Simulation summary

Q: What does r2SCAN give for Sr<sub>4</sub>GeN<sub>4</sub> [#14] (at 300 K)?
A: The lattice thermal conductivity (a) is 2.3 W/(m K), the lattice thermal conductivity (b) is 1.6 W/(m K) and the lattice thermal conductivity (c) is 1.6 W/(m K).

In experiments on GeTe (Fm-3m), the density is 6.14 g/cm³ (halite). In experiments on GeTe (R3m), the cohesive energy is 589 kJ/mol (heats of formation).
Task: estimate the r2SCAN result for cubic germanium monotelluride.
Answer: density 6.23 g/cm³ and cohesive energy 3.07 eV/atom

As measured, Fe3O4 (Fd-3m) has an ordered moment of 3.82 μB (single crystal, for Fe, 298 K, A (tetrahedral) site, 1.2% Ti, room temperature uncertain).
Q: What does HSE06 give for ferrosoferric oxide (Fe<sub>3</sub>O<sub>4</sub>) [#10]?
A: The sizes of the largest moments within atomic spheres (Fe) is 4.02 μB and the sizes of the largest moments within atomic spheres (O) is 0.26 μB.

Q: What does r2SCAN give for InZn<sub>5</sub>Ti<sub>6</sub> [#71]?
A: The bulk modulus is 112 GPa.

Q: What does r²SCAN+rVV10 give for PbIn<sub>2</sub>Tl [#123]?
A: The net magnetic moment is 0.00 μB/atom.

Q: What does r2SCAN give for Co5Pt [P-62m]?
A: The mean interband ε2 from 800 to 2500 nm is 36.

Task: estimate the r2SCAN result for AlScGe [#63].
Answer: formation energy -0.64 eV/atom

Task: estimate the r2SCAN result for melt-quenched amorphous Ge<sub>21</sub>Se<sub>39</sub>Si<sub>29</sub>Te<sub>11</sub> (remark: a learned potential made the glass).
Answer: static dielectric constant 11.086

Q: What does r²SCAN with HSE06 band edges give for a Hf<sub>Lu</sub> center in LuSeO<sub>3</sub>F [#11] (in the growth that favours it most)?
A: The formation energy with Fermi level at valence band top (charge -1) is 5.49 eV.

Task: estimate the r²SCAN+rVV10 result for Rb2Cu2SeS [P-6m2].
Answer: volume 24.2 Å³/atom

Q: What does HSE06 give for La2MnZrS6 [P21/c]?
A: The electronic permittivity is 7.20, the refractive index is 2.68, the birefringence is 0.096, the reflectance below the gap is 0.209 and the electronic polarisability is 36.5 Å³ per formula unit.

Q: What does r2SCAN give for anhydrous calcium tartrate (CaH<sub>4</sub>C<sub>4</sub>O<sub>6</sub>) [#20]?
A: The elastic constant (C44) is 27.6 GPa, the elastic constant (C55) is 11.7 GPa and the elastic constant (C66) is 15.4 GPa.